Computed values

| Formula | Space group | Functional | Remark | Result |
|---|---|---|---|---|
| tetragonal Br2 Zn1 | I41/acd | PET-MAD (a learned potential that was trained on r2SCAN), at its own relaxed structure and not DFT's | - | conventional cell volume (Z = 32) 3030 Å³; volume per atom 31.56 Å³ |
| orthorhombic Fe1 La1 O3 | Imma | MACE-MPA-0 (machine-learned potential) | - | conventional cell volume (20 atoms) 251.8 Å³ |
| FeNi12Sn3 | P4/mmm | r2SCAN | - | conventional cell volume 194.2 Å³; number of atoms in the cell 16 |
| rhombohedral Ca3 Hg1 O6 Pb1 | R-3c | r2SCAN | - | conventional cell volume (hexagonal axes, Z = 6) 937.2 Å³ |
| FeB-type TiSi | Pnma | PBE | - | conventional cell volume 119.3 Å³; number of atoms in the cell 8 |
| rhombohedral C1 O4 Th3 | R-3m | r2SCAN | - | conventional cell volume (hexagonal axes, 24 atoms) 382.3 Å³; volume per atom 15.93 Å³ |
| cubic O4 Si1 W1 | F-43m | PET-OMat-S (machine-learned potential) | - | conventional cell volume (24 atoms) 556.6 Å³ |
| Sr6Mg7 | R-3m | r2SCAN | - | conventional cell volume (hexagonal axes, 39 atoms) 1399 Å³; volume per atom 35.87 Å³ |
| monoclinic H2 Mg7 O16 Si4 | C2 | BLYP | - | conventional cell volume (Z = 2) 569.0 Å³ |
| La2(CO3)3 | R-3c | HSE06 | - | conventional cell volume (hexagonal axes) 1202 Å³; number of atoms in the cell 84 |
| Sn2Ge3Se2Te3 | R-3m | r2SCAN | - | conventional cell volume (hexagonal axes) 805.3 Å³; number of atoms in the cell 30 |
| tetragonal Al5 Co1 Rh4 | P4/mmm | r2SCAN+rVV10 | - | conventional cell volume 127.7 Å³; number of atoms in the cell 10; volume per atom 12.77 Å³ |
| tetragonal As1 B2 P1 | P-4m2 | r2SCAN | - | conventional cell volume (Z = 2) 101.2 Å³ |
| Au2In | Amm2 | PET-OMat-S (machine-learned potential) | - | conventional cell volume (12 atoms) 242.8 Å³ |
| monoclinic Br1 Cl1 Cs1 Cu2 I1 | P21/m | r2SCAN+rVV10 | - | conventional cell volume (Z = 2) 341.0 Å³; volume per atom 28.42 Å³ |
| tetragonal Cu1 Rh4 Zn5 | P4/mmm | r2SCAN | - | conventional cell volume 131.5 Å³; number of formula units Z 1; volume per atom 13.15 Å³ |
| orthorhombic Bi1 Na1 O6 Ti2 | Imm2 | MACE-MPA-0 (machine-learned potential) | - | conventional cell volume (20 atoms) 236.8 Å³ |
| monoclinic Au3 Cu1 Mg2 Zn10 | Cm | r2SCAN | - | conventional cell volume 497.3 Å³; number of formula units Z 2 |
| rock salt ZnO | Fm-3m | SevenNet-l3i5 (machine-learned potential) | - | conventional cell volume 81.63 Å³; number of formula units Z 4 |
| tetragonal C3 Nb1 Ta1 Ti1 | I4mm | MACE-MPA-0 (machine-learned potential) | - | conventional cell volume 131.2 Å³; number of formula units Z 2; volume per atom 10.93 Å³ |
| TlSr2TaO6 | I4/m | r2SCAN | - | conventional cell volume (20 atoms) 280.0 Å³ |
| trigonal Ac2 As1 Br1 H2 | P-3m1 | PBEsol | - | conventional cell volume (Z = 1) 132.0 Å³; volume per atom 22.00 Å³ |
| c-Na3PSe4 | - | r2SCAN | - | conventional cell volume 390.2 Å³; number of atoms in the cell 16 |
| trigonal Hg1 Se1 Te1 Zn1 | P3m1 | LDA | - | conventional cell volume 108.7 Å³; number of formula units Z 1 |
| orthorhombic Mo3 Ta1 Ti2 | Cmmm | PBEsol | - | conventional cell volume 189.0 Å³; number of atoms in the cell 12; volume per atom 15.75 Å³ |
| trigonal Ag2 Al1 In1 O4 | P312 | r2SCAN | - | conventional cell volume 306.5 Å³; number of atoms in the cell 24; volume per atom 12.77 Å³ |
| V2MoTi | Immm | HSE03 | - | conventional cell volume 115.5 Å³; number of formula units Z 2; volume per atom 14.44 Å³ |
| Ba2IrZnO6 | Fm-3m | AM05+U | not the ground state | conventional cell volume (Z = 4) 510.1 Å³ |
| TaV5C4 | C2/m | r2SCAN | - | conventional cell volume (Z = 2) 216.2 Å³ |
| cubic Gd3 In1 O1 | Pm-3m | PBEsol | - | conventional cell volume (5 atoms) 109.0 Å³ |
| orthorhombic Mg2 Si3 | Pnnm | PBEsol | - | conventional cell volume (Z = 2) 189.1 Å³; volume per atom 18.91 Å³ |
| V3CAs | Cmcm | PBEsol | - | conventional cell volume 234.6 Å³; number of atoms in the cell 20 |